Task: estimate the GFN1-xTB (tight binding) result for tetragonal GeSi4 in I-4m2.
Answer: cell volume 448.7 Å³ and number of formula units Z 4

Task: estimate the PBEsol result for trigonal Cs3H2Br in P-3m1.
Answer: cell volume 215.3 Å³ and number of formula units Z 1

Task: estimate the r²SCAN result for orthorhombic Li2KAs in Pmmn.
Answer: cell volume (8 atoms) 186.6 Å³ and volume per atom 23.32 Å³

Task: estimate the HSE06 result for TaRu3 in P63/mmc.
Answer: cell volume (Z = 2) 114.6 Å³ and volume per atom 14.33 Å³

Q: What does GFN1-xTB (tight binding) give for trigonal W2SSe3 in P3m1?
A: The cell volume is 109.9 Å³ and the number of formula units Z is 1.

Task: estimate the HSE06 result for triclinic Al4Mg4CaSrN8 in P1.
Answer: cell volume 217.9 Å³ and number of formula units Z 1

Task: estimate the r²SCAN result for Rb3Bi2(PO4)3 in Ia-3d.
Answer: cell volume 2378 Å³ and number of formula units Z 8

Q: What does PBEsol give for tetragonal NbSrNO2 in P4mm?
A: The cell volume is 67.97 Å³, the number of atoms in the cell is 5 and the volume per atom is 13.59 Å³.

Q: What does PBE0 give for monoclinic CrSrO4?
A: The cell volume (24 atoms) is 347.8 Å³ and the volume per atom is 14.49 Å³.

Task: estimate the r²SCAN result for cubic AlRu3Sc4 in Im-3m.
Answer: cell volume 271.4 Å³ and number of formula units Z 2

Q: What does r²SCAN give for orthorhombic RhZr in Cmcm?
A: The cell volume is 289.1 Å³ and the number of atoms in the cell is 16.

Task: estimate the MACE-MPA-0 (machine-learned potential) result for monoclinic Zn2K2STeSe in Cm.
Answer: cell volume 407.2 Å³, number of formula units Z 2 and volume per atom 29.08 Å³

Task: estimate the MACE-MPA-0 (machine-learned potential) result for Ba2AuN in R3m.
Answer: cell volume (hexagonal axes, Z = 3) 349.4 Å³

Q: What does PBEsol give for tetragonal Mo3Ru4 in I4/mmm?
A: The cell volume (14 atoms) is 203.7 Å³.

Task: estimate the r²SCAN+rVV10 result for rhombohedral BiCsO2 in R-3.
Answer: cell volume (hexagonal axes) 1694 Å³ and number of formula units Z 18

Task: estimate the PBEsol result for La2Zr2O7 in Fd-3m.
Answer: cell volume 1238 Å³ and number of atoms in the cell 88